Task: estimate the r²SCAN result for RbKMoCl4Br2 (C2) (+2.4% uniaxial strain along [001]).
Answer: lattice parameter a 10.09 Å, lattice constant b 9.853 Å, length of lattice vector c 7.296 Å, volumetric mass density 3.232 g cm⁻³, mean distance to the closest neighbouring atom 2.672 Å and minimum first-shell coordination distance d_min of Rb 3.515 Å

Task: estimate the r²SCAN result for a (010) slab of orthorhombic In16O17 (Amm2, No. 38) (remark: perhaps lowered by a distortion).
Answer: surface energy σ 0.84 J m⁻²

Q: What does PET-MAD-S 1.6+D3(BJ) (machine-learned potential) give for monoclinic ordered Hg0.75Zn0.25Te (Pm, No. 6) (uniaxial strain ε = -1.2% along [100])?
A: The lowest optical phonon frequency at Γ (imaginary shown as negative) is 13.42 cm-1.

Q: What does r²SCAN give for orthorhombic HfY2S5 (Pnma, No. 62)?
A: The mean on-site interatomic force constant (IFC) for Y is 116 N/m, the mean on-site interatomic force constant (IFC) for Hf is 200 N/m and the mean on-site interatomic force constant (IFC) for S is 127 N/m.

Task: estimate the r2SCAN shifted to the HSE06 gap + SOC result for Na2Li8U11W2O44 (P-1).
Answer: real part of the refractive index at 589 nm with the electric field 37° off the a axis 2.08, real part of the refractive index at 589 nm with the electric field 56° off the a axis 2.11 and principal refractive index at 589 nm (22° from b) 2.14

Q: What does r2SCAN+U give for triclinic RaCoS2O8 (P-1, No. 2)?
A: The energy above the convex hull is 20 meV atom⁻¹, the volumetric mass density is 4.57 g cm⁻³ and the formation energy with SOC is -2.012 eV/atom.

Q: What does HSEsol give for TiFe6Ge4Si2 (P6/mmm) (+3% uniaxial strain along [1-100], other dimensions held)?
A: The magnetic moment is 0.01 Bohr magnetons per atom.

Task: estimate the r²SCAN result for Sc3ZnAl3 (Imm2).
Answer: elastic stiffness constant C44 71.0 GPa, elastic stiffness constant C55 49.6 GPa and elastic stiffness constant C66 85.1 GPa

Q: What does r2SCAN + SOC give for orthorhombic Ca3SbAs (Pmmn, No. 59) (remark: The undoped crystal's own electrons and holes change the coefficient by 10 μV/K or more up to 10¹⁸ per cm³ at 900 K, and the second set's often at heavier doping and lower temperature too. Those values hang on the gap, and on giving electrons and holes the same relaxation time. r2SCAN usually makes a gap too narrow. HSE06 gives these bands a gap of 1.19 eV)?
A: The Seebeck coefficient S (undoped, DOS scattering, 600 K) is -147 μV/K and the Seebeck coefficient S (undoped, DOS scattering, 900 K) is -46 μV/K.

Q: What does r²SCAN give for cubic IrAsTe (P213, No. 198) (300 K)?
A: The phonon frequency below which 50% of the heat is carried for a grain size of 100 nm is 83 cm-1 and the phonon frequency below which 90% of the heat is carried for a grain size of 100 nm is 141 cm-1.

Q: What does r²SCAN give for tetragonal AlNi14Nb (P4/mmm, No. 123)?
A: The volumetric mass density is 8.86 g cm⁻³.

Q: What does GGA-PBEsol give for Mo2W7 (P-3m1) (on the lattice of Ti2W7)?
A: The DOS near E_F (about ±0.2 eV) is 0.499 states/eV per atom.

Task: estimate the r²SCAN result for orthorhombic Ni2PdPt2Co3 (Pmmm, No. 47) (uniaxial strain ε = -1.2% along [001]).
Answer: DOS near E_F (about ±0.2 eV) 0.805 states/eV per atom, spin polarization P close to the Fermi level -62.50 %, maximum atom-resolved spin moment 2.126 Bohr magnetons, E_strain 0.898 meV atom⁻¹ and uniaxial stress σ (positive in tension) -1.668 GPa

Task: estimate the r²SCAN result for trigonal In7Sr2 (P-3m1, No. 164).
Answer: per-atom electron population of the occupied In(5s) states 1.2, occupied In 5s band center relative to the Fermi level -5.35 eV, per-atom electron population of the occupied In(5p) states 2.2 and occupied In 5p band center relative to the Fermi level -2.81 eV

Q: What does r2SCAN+rVV10 give for CrHf3S8 (R-3m)?
A: The magnitude of m_s(Cr) with SOC is 2.62 Bohr magnetons.

Task: estimate the r²SCAN result for orthorhombic AlFe3GeSi2 (Pmma, No. 51).
Answer: magnetic moment 0.00 Bohr magnetons per atom

Q: What does r2SCAN+rVV10 give for cubic PaRbS3 (Pm-3m, No. 221)?
A: The enthalpy of formation is -1.80 eV/atom.

Task: estimate the r2SCAN+rVV10 result for Cu3Au(111) on CaTiO3(100) (orthorhombic perovskite structure) (remark: this method failed a lab check: a work of adhesion's change between two substrates).
Answer: work of interfacial separation per unit area 0.87 J m⁻², work of adhesion (capped at twice the metal surface energy) 0.87 J m⁻² and contact angle (CA) 118 deg

Q: What does r²SCAN give for tetragonal Rh4ZrLa2Ge3 (P-4m2, No. 115) (remark: metallic, and in good metals electrons carry most of the heat)?
A: The Pugh's ratio B/G is 3.12, the longitudinal sound velocity is 4.74 km s⁻¹, the transverse wave speed c_T is 2.25 km s⁻¹, the average acoustic velocity is 2.53 km s⁻¹, the T_Debye is 281 K and the minimum lattice thermal conductivity is 0.72 W/m-K.

Q: What does r²SCAN give for rhombohedral TaNaB3 (R-3m, No. 166)?
A: The volumetric mass density is 6.77 g cm⁻³, the energy above the lowest-energy combination of other phases is 52 meV atom⁻¹, the E_coh is 5.97 eV/atom and the Fermi-level density of states is 0.20 per eV per atom.

Q: What does r2SCAN+rVV10 give for δ-Sb2Te?
A: The imaginary part of the interband dielectric function at 3 eV is 12 and the imaginary part of the interband dielectric function at 5 eV is 3.5.

Task: estimate the r²SCAN result for calcium ferrite-type Al2MgO4 (remark: the crystal is unstable).
Answer: energy released on reaction with ice 0.46 eV per molecule

Task: estimate the r²SCAN result for orthorhombic Ga3ZnSc4 (Pmm2, No. 25).
Answer: volume per atom 19.4 Å³ per atom

Task: estimate the r²SCAN result for tetragonal IrFe4Ti5 (P4/mmm, No. 123).
Answer: elastic stiffness constant C11 236 GPa, elastic stiffness constant C12 53.2 GPa, elastic stiffness constant C13 21.0 GPa, elastic stiffness constant C33 161 GPa, elastic stiffness constant C44 60.1 GPa and elastic stiffness constant C66 75.7 GPa

Q: What does r2SCAN+U give for monoclinic PuHg2F4 (C2/m, No. 12)?
A: The volume per atom is 24.0 Å³ per atom.

Task: estimate the r²SCAN result for Sc6P3SeS2 (C2/m).
Answer: shortest Sc–P bond length 2.57 Å, shortest Sc–S bond length 2.68 Å and shortest Sc–Se bond length 2.74 Å

Q: What does HSE06+BSE give for orthorhombic Mg2AsN3 (Cmc21, No. 36)?
A: The index of refraction at 589 nm (excitons included) is 2.268.

Q: What does PBEsol+SOC give for BaCuAuF6 (C2)?
A: The magnetic moment is 0.00 Bohr magnetons per atom.

Q: What does r²SCAN give for tetragonal Ag5Mg4Sr (P4/mmm, No. 123)?
A: The shortest Mg–Ag bond length is 2.83 Å and the shortest Sr–Ag bond length is 3.35 Å.

Task: estimate the r²SCAN result for monoclinic TaLaO4.
Answer: enthalpy of formation -3.52 eV/atom

Task: estimate the r²SCAN result for ScHf2TaC4 (P2/m).
Answer: elastic stiffness constant C46 8.8 GPa

Task: estimate the r²SCAN result for tetragonal AlTiSc2C (P4/mmm, No. 123).
Answer: computed energy band gap 0.00 eV